AM05 gives the cadmium arsenide CdAs2 (I4122, no. 98) a conventional cell volume of 297.0 Å³, a number of formula units Z of 4 and a volume per atom of 24.75 Å³.